{"formula": "titania(B)", "xc": "SevenNet-l3i5 (machine-learned potential)", "cell volume (24 atoms) [Å³]": 293.5, "volume per atom [Å³]": 12.23}
{"formula": "L12 Ni3Ge", "xc": "vdW-DF-cx", "volume of the unit cell [Å³]": 44.53, "number of formula units Z": 1}
{"formula": "Pb2CdMgSb4", "sg": "I-4", "xc": "hybrid DFT (HSE06)", "conventional cell volume [Å³]": 581.5, "number of atoms in the cell": 16}
{"formula": "Li2BaCaSb2", "sg": "P-3m1", "xc": "DFT-PBEsol", "unit-cell volume (6 atoms) [Å³]": 162.4}
{"formula": "wurtzite boron phosphide", "sg": "P63mc", "xc": "SCAN", "unit cell volume (4 atoms) [Å³]": 46.40}
{"formula": "ZnCuPtMg", "sg": "I-4m2", "xc": "DFT (r2SCAN)", "cell volume (Z = 2) [Å³]": 113.6, "volume per atom [Å³]": 14.20}
{"formula": "ZnNaCsS2", "sg": "C2/c", "xc": "hybrid DFT (HSE06)", "unit-cell volume (20 atoms) [Å³]": 534.2}
{"formula": "Ga2InSb3", "sg": "P63mc", "xc": "DFT-PBEsol", "conventional cell volume (12 atoms) [Å³]": 367.5}
{"formula": "InGa5ScSb7", "sg": "R3m", "xc": "r2SCAN+SOC", "cell volume (hexagonal axes) [Å³]": 1290, "number of atoms in the cell": 42}
{"formula": "stannite-type CZTSe", "xc": "vdW-DF3-opt2", "volume of the conventional unit cell (16 atoms) [Å³]": 373.9, "volume per atom [Å³]": 23.37}
{"formula": "Nb3Ta3Si2", "sg": "R32", "xc": "MACE-MPA-0 (machine-learned potential)", "conventional cell volume (hexagonal axes, 24 atoms) [Å³]": 396.3}
{"formula": "Pb3Sc4O12", "sg": "R3", "xc": "DFT (r2SCAN)", "cell volume (hexagonal axes, 57 atoms) [Å³]": 705.7}
{"formula": "ZrSc5C3", "sg": "Cm", "xc": "hybrid DFT (HSE06)", "unit cell volume [Å³]": 314.0, "number of formula units Z": 2, "volume per atom [Å³]": 17.45}
{"formula": "ZrNAt", "sg": "Pmmn", "xc": "HSE06+D3", "unit-cell volume (Z = 2) [Å³]": 153.2}
{"formula": "Fe6C", "sg": "P-31m", "xc": "DFT (r2SCAN)", "volume of the unit cell (Z = 1) [Å³]": 77.56}
{"formula": "NbZrO4", "sg": "P-4m2", "xc": "PET-OMat-S (machine-learned potential)", "unit cell volume [Å³]": 67.69, "number of atoms in the cell": 6}
{"formula": "RhCa2K3O6", "sg": "C2/m", "xc": "DFT (r2SCAN)", "volume of the unit cell [Å³]": 350.6, "number of atoms in the cell": 24}
{"formula": "PbAu4Ge", "sg": "I-4m2", "xc": "WC", "unit cell volume [Å³]": 244.9, "number of formula units Z": 2, "volume per atom [Å³]": 20.41}
{"formula": "Ga2GeO5", "sg": "C2/c", "xc": "SevenNet-0 (machine-learned potential)", "unit cell volume [Å³]": 743.1, "number of formula units Z": 8}
{"formula": "disilver trioxide (Ag2O3)", "sg": "Fdd2", "xc": "PET-OMat-S+D3(BJ) (machine-learned potential)", "unit-cell volume [Å³]": 501.1, "number of formula units Z": 8, "volume per atom [Å³]": 12.53}
{"formula": "Ni4Sc3Ge4", "sg": "Immm", "xc": "DFT (r2SCAN)", "volume of the conventional unit cell (Z = 2) [Å³]": 328.2}
{"formula": "ThHg2F6", "sg": "Ibam", "xc": "r2SCAN+rVV10", "conventional cell volume [Å³]": 603.4, "number of atoms in the cell": 36}
{"formula": "HgAgCs2Br5", "sg": "Cmc21", "xc": "r2SCAN+rVV10", "conventional cell volume (Z = 4) [Å³]": 1294}
{"formula": "Sn2PtTi6", "sg": "P-62m", "xc": "DFT (r2SCAN)", "cell volume V (Z = 1) [Å³]": 162.8}
{"formula": "Mg5CaSe6", "sg": "C2/m", "xc": "DFT-PBEsol", "unit cell volume (Z = 2) [Å³]": 505.9}
{"formula": "Ag2SrF4", "sg": "Cmmm", "xc": "DFT (r2SCAN)", "unit cell volume (Z = 2) [Å³]": 210.3, "volume per atom [Å³]": 15.02}
{"formula": "NiPtCoCu", "sg": "Pmmm", "xc": "PET-OMat-S (machine-learned potential)", "volume of the unit cell [Å³]": 49.69, "number of atoms in the cell": 4}
{"formula": "Ni5IrWTa", "sg": "Amm2", "xc": "r2SCAN+rVV10", "unit cell volume [Å³]": 196.0, "number of atoms in the cell": 16, "volume per atom [Å³]": 12.25}
{"formula": "Ag2BaSbSi", "sg": "I4mm", "xc": "DFT-PBEsol", "unit cell volume [Å³]": 235.1, "number of atoms in the cell": 10, "volume per atom [Å³]": 23.51}
{"formula": "NiPdGe2", "sg": "Pmn21", "xc": "PET-OMat-S (machine-learned potential)", "unit-cell volume [Å³]": 121.8, "number of formula units Z": 2}
{"formula": "ScCuRbN2", "sg": "P-4m2", "xc": "DFT (LDA)", "unit cell volume [Å³]": 88.46, "number of formula units Z": 1, "volume per atom [Å³]": 17.69}
{"formula": "Bi6Au5ReSb6", "sg": "P-3", "xc": "DFT (r2SCAN)", "volume of the unit cell (Z = 2) [Å³]": 950.0}